According to r²SCAN with HSE06 band edges, P on Si's site in Cu2ZnSiSe2S2 (C2) has a zero phonon line (hole capture at charge 0) of 1.19 eV, a relaxation energy (hole capture at charge 0) of 0.37 eV, a mean phonon energy (hole capture at charge 0) of 25 meV, a lower bound on the Huang Rhys factor (hole capture at charge 0) of 14.5, a classical barrier to nonradiative capture (hole capture at charge 0) of 0.46 eV and an emission peak if radiative (hole capture at charge 0) of 0.82 eV.

According to r²SCAN with HSE06 band edges, fluorine at the oxygen position (F_O) in orthorhombic O5 P2 (Fdd2) (site 16b at 0.08 0.31 0.02) has a zero phonon line (hole capture at charge -1) of 4.22 eV, a relaxation energy (hole capture at charge -1) of 2.07 eV, a mean phonon energy (hole capture at charge -1) of 70 meV, a lower bound on the Huang Rhys factor (hole capture at charge -1) of 29.7, a classical barrier to nonradiative capture (hole capture at charge -1) of 0.56 eV and an emission peak if radiative (hole capture at charge -1) of 2.15 eV.

According to r²SCAN with HSE06 band edges, antisite vanadium on the zinc sublattice in α-Zn2V2O7 has a zero phonon line (hole capture at charge +1) of 2.05 eV, a relaxation energy (hole capture at charge +1) of 0.62 eV, a mean phonon energy (hole capture at charge +1) of 96 meV, a lower bound on the Huang Rhys factor (hole capture at charge +1) of 6.4 and an emission peak if radiative (hole capture at charge +1) of 1.43 eV.

At the r²SCAN with HSE06 band edges level, P on Si's site in CeSiO4 (I41/amd) (remark: further charges may be stable; Its formation energy is below zero at every Fermi level, so either the crystal takes up this defect in bulk, or a competing phase that would limit it isn't listed) shows a zero phonon line (hole capture at charge 0) of 2.42 eV, a relaxation energy (hole capture at charge 0) of 0.26 eV, an emission peak if radiative (hole capture at charge 0) of 2.16 eV and an emission width at 300 K (hole capture at charge 0) of 0.27 eV.

According to r²SCAN with HSE06 band edges, Ga on Ge's site in α-quartz GeO2 (P3121) has a zero phonon line (electron capture at charge 0) of 3.23 eV, a relaxation energy (electron capture at charge 0) of 1.24 eV, a mean phonon energy (electron capture at charge 0) of 59 meV, a lower bound on the Huang Rhys factor (electron capture at charge 0) of 21.0, a classical barrier to nonradiative capture (electron capture at charge 0) of 0.80 eV and an emission peak if radiative (electron capture at charge 0) of 1.99 eV.

According to r²SCAN with HSE06 band edges, a vacancy on the arsenic sublattice (V_As) in tetragonal As1 La1 O4 (I41/a) (remark: further charges may be stable) has a zero phonon line (electron capture at charge 0) of 3.28 eV and a classical barrier to nonradiative capture (electron capture at charge 0) of 0.00 eV.

According to r²SCAN with HSE06 band edges, tantalum at the tungsten position (Ta_W) in orthorhombic O11 P2 W2 (Pnma) (site 4c at 0.2 0.25 0.6) has a zero phonon line (electron capture at charge 0) of 2.26 eV, a relaxation energy (electron capture at charge 0) of 1.70 eV, a mean phonon energy (electron capture at charge 0) of 71 meV, a lower bound on the Huang Rhys factor (electron capture at charge 0) of 23.9 and a classical barrier to nonradiative capture (electron capture at charge 0) of 0.05 eV.

At the r²SCAN+rVV10 with HSE06 band edges level, indium at the cadmium position (In_Cd) in orthorhombic Cd1 Cl3 Rb1 (Pnma) (remark: further charges may be stable) shows a zero phonon line (hole capture at charge -1) of 3.57 eV, a relaxation energy (hole capture at charge -1) of 1.22 eV, a mean phonon energy (hole capture at charge -1) of 20 meV, a lower bound on the Huang Rhys factor (hole capture at charge -1) of 62.0, a classical barrier to nonradiative capture (hole capture at charge -1) of 1.14 eV and an emission peak if radiative (hole capture at charge -1) of 2.35 eV.

According to r²SCAN with HSE06 band edges, a vacancy on the aluminum sublattice (V_Al) in monoclinic ordered In0.25Al0.75N (Cm) (site 2a at 0.75 0 0.09) (remark: further charges may be stable) has a zero phonon line (electron capture at charge 0) of 2.17 eV, a relaxation energy (electron capture at charge 0) of 0.53 eV, a mean phonon energy (electron capture at charge 0) of 60 meV, a lower bound on the Huang Rhys factor (electron capture at charge 0) of 8.7, a classical barrier to nonradiative capture (electron capture at charge 0) of 1.29 eV and an emission peak if radiative (electron capture at charge 0) of 1.65 eV.

According to r²SCAN with HSE06 band edges, aluminum at the germanium position (Al_Ge) in tetragonal Ca2 Ge7 O16 (P-4b2) (site 4g at 0.37 0.87 0) has a zero phonon line (electron capture at charge 0) of 3.37 eV, a relaxation energy (electron capture at charge 0) of 1.29 eV, a mean phonon energy (electron capture at charge 0) of 62 meV, a lower bound on the Huang Rhys factor (electron capture at charge 0) of 20.9, a classical barrier to nonradiative capture (electron capture at charge 0) of 0.83 eV and an emission peak if radiative (electron capture at charge 0) of 2.08 eV.

At the r²SCAN with HSE06 band edges level, chlorine at the oxygen position (Cl_O) in tilasite (CaMg(AsO4)F) (site 8f at 0.18 0.44 0.92) shows a zero phonon line (hole capture at charge -1) of 3.94 eV, a relaxation energy (hole capture at charge -1) of 1.39 eV, a mean phonon energy (hole capture at charge -1) of 64 meV, a classical barrier to nonradiative capture (hole capture at charge -1) of 1.18 eV and an emission peak if radiative (hole capture at charge -1) of 2.55 eV.

According to r²SCAN with HSE06 band edges, O on F's site in Sr2TiO3F2 (P4/nmm) (site 2c at 0.25 0.25 0.56) (remark: further charges may be stable) has a zero phonon line (electron capture at charge 0) of 3.03 eV, a relaxation energy (electron capture at charge 0) of 1.06 eV, a mean phonon energy (electron capture at charge 0) of 49 meV, a lower bound on the Huang Rhys factor (electron capture at charge 0) of 21.6, a classical barrier to nonradiative capture (electron capture at charge 0) of 0.91 eV and an emission peak if radiative (electron capture at charge 0) of 1.97 eV.